Calculated properties

In2GaP3 (I-4m2), -2.25% biaxial strain in the (001) plane by PET-OMAD-S (machine-learned potential) => V/N 23.1 Å³ per atom